Formula; Space group; Method; Remark; Result
RuInF6; R-3m; PBEsol; not the ground state; "volume of the unit cell (hexagonal axes) 368.3 Å³; number of formula units Z 3"
monoclinic tungsten molybdenum oxide WMoO6; P2_1/m; PBE; -; volume of the unit cell (16 atoms) 231.4 Å³
hexagonal zirconium iodide ZrI2; P6_3/mmc; HSEsol; -; unit cell volume (Z = 2) 181.9 Å³
rhombohedral InNaP2S6; R3; r2SCAN+rVV10; -; volume of the unit cell (hexagonal axes, Z = 3) 664.2 Å³
ScNiP; Pnma; r2SCAN+rVV10; -; "volume of the unit cell 164.6 Å³; number of formula units Z 4; volume per atom 13.72 Å³"
trigonal intermetallic Pt2ZnGa2; P-3m1; TM; -; "unit cell volume 79.83 Å³; number of formula units Z 1"
monoclinic BiGeTaO6; C2; r2SCAN+rVV10; -; "unit cell volume 419.8 Å³; number of atoms in the cell 36"
orthorhombic cesium rubidium fluoride CsRb2F3; Immm; r2SCAN; -; cell volume V (12 atoms) 287.8 Å³
hcp Re; P6_3/mmc; r2SCAN; -; "volume of the conventional unit cell (2 atoms) 29.41 Å³; volume per atom 14.70 Å³"
tetragonal titanium copper germanide Ti2CuGe; P4/mmm; PET-OMat-S (machine-learned potential); -; "cell volume 59.62 Å³; number of atoms in the cell 4; volume per atom 14.91 Å³"
TiAu2; I4/mmm; AM05; -; conventional cell volume (Z = 2) 98.16 Å³
La2TiN2S2; P-6m2; r2SCAN; -; volume of the unit cell (7 atoms) 133.5 Å³
Ga4AsN3; P-43m; PBE; -; "conventional cell volume 117.4 Å³; number of atoms in the cell 8"
Cd3PdN; Pm-3m; r2SCAN; -; "volume of the unit cell 90.31 Å³; number of atoms in the cell 5"
hexagonal scandium nitride Sc2N; P6_3mc; PBEsol; -; volume of the conventional unit cell (Z = 2) 93.91 Å³
Fe2CoCu; P2/m; EAM (force field); -; "unit cell volume 46.33 Å³; number of formula units Z 1"
rhombohedral indium gallium arsenide In5Ga2As7; R3m; GFN1-xTB (tight binding); -; "unit cell volume (hexagonal axes) 1109 Å³; number of atoms in the cell 42"
monoclinic Te2P2Se; C2/m; LDA; -; unit cell volume (Z = 2) 233.8 Å³
Mg6AlSn; P-6m2; PET-MAD-S 1.6 (machine-learned potential); -; conventional cell volume (Z = 1) 171.0 Å³
monoclinic Cs2CO3; P2_1/c; optB88-vdW; -; volume of the conventional unit cell (24 atoms) 497.3 Å³
hexagonal intermetallic ScNi3Al2; P6/mmm; r2SCAN; -; cell volume V (Z = 1) 82.86 Å³
tetragonal SnFeCuLiS4; I-4; r2SCAN; -; "cell volume 327.8 Å³; number of atoms in the cell 16; volume per atom 20.49 Å³"
orthorhombic scandium indium telluride ScInTe3; Cmc2_1; r2SCAN; -; "unit-cell volume (20 atoms) 688.0 Å³; volume per atom 34.40 Å³"
tetragonal silver aluminum tin oxide AgAlSnO4; I-4; r2SCAN; -; unit-cell volume (42 atoms) 665.5 Å³